Computed values

crystal, symmetry, system, theory, remark, result
MnCdZnO3, P-3m1, -, DFT-r2SCAN, not the ground state, lowest optical phonon frequency at Γ (imaginary shown as negative) 51.47 cm^-1
cubic TiFeCoGa, "F-43m, #216", -, HSEsol, -, lowest optical phonon frequency at Γ (imaginary shown as negative) 257.3 cm^-1
tetragonal TaMo4, "I4/m, #87", -, EAM (force field), -, lowest optical phonon frequency at Γ (imaginary shown as negative) 139.6 cm^-1
monoclinic NaScSTe, "Cc, #9", -, DFT-r2SCAN, -, "lowest optical phonon frequency at Γ (imaginary shown as negative) 51.45 cm^-1; direction-averaged optical dielectric constant 6.311; n_avg (long-wavelength limit, mean over directions) 2.512"
KSr2AsO, P4/mmm, -, DFT-PBEsol, -, lowest optical phonon frequency at Γ (imaginary shown as negative) 25.81 cm^-1
rhombohedral In4GaSb3As2, "R3m, #160", -, DFT-PBEsol, -, lowest optical phonon frequency at Γ (imaginary shown as negative) 25.98 cm^-1
rhombohedral Zr2BiSb, "R3m, #160", -2.25% axial strain in the [0001] direction, DFT-PBEsol, -, lowest optical phonon frequency at Γ (imaginary shown as negative) 109.2 cm^-1
monoclinic Ca6Al2O, "C2/m, #12", -, MACE-MPA-0 (machine-learned potential), -, lowest optical phonon frequency at Γ (imaginary shown as negative) 19.99 cm^-1
CaGeN, P4/nmm, "+3% uniaxial strain along [001], other dimensions held", HISS, -, lowest optical phonon frequency at Γ (imaginary shown as negative) 132.8 cm^-1
tetragonal Mg2Y2Au2AgZn, "P-4m2, #115", -, DFT-PBEsol, -, lowest optical phonon frequency at Γ (imaginary shown as negative) 31.47 cm^-1; 300 K lattice-scattering resistivity in the basal plane 27.39 micro-ohm cm; phonon contribution to the c-axis resistivity at room temperature 27.20 micro-ohm cm; λep 0.592; electron mean free path (EMFP) at room temperature 4.689 nm
tetragonal TiIrRhGa, "I-4m2, #119", -, PET-OMAD-S (machine-learned potential), -, lowest optical phonon frequency at Γ (imaginary shown as negative) 132.5 cm^-1
hexagonal Hf2Se, "P6_3/mmc, #194", -, DFT-r2SCAN, -, lowest optical phonon frequency at Γ (imaginary shown as negative) 73.56 cm^-1
tetragonal Ga2Te5, "I4/m, #87", +1.2% biaxial strain parallel to (001), DFT-PBEsol, -, "lowest optical phonon frequency at Γ (imaginary shown as negative) 60.15 cm^-1; Tr(κL)/3 at room temperature 2.357 W/m-K; κL (⊥ c, 300 K) 2.024 W/m-K; lattice contribution to the c-axis thermal conductivity at room temperature 3.023 W/m-K; Tr(κL)/3 at room temperature with zero isotopic mass variance 2.399 W/m-K"
tetragonal In2Al2P3As, "P-4m2, #115", -, DFT-HSE06, -, lowest optical phonon frequency at Γ (imaginary shown as negative) 55.75 cm^-1
rhombohedral CaGeIn4Se8, "R3m, #160", -, DFT-r2SCAN, -, lowest optical phonon frequency at Γ (imaginary shown as negative) 36.39 cm^-1
trigonal ZrTi3S7Se, "P3m1, #156", -, r2SCAN+rVV10, -, lowest optical phonon frequency at Γ (imaginary shown as negative) 22.18 cm^-1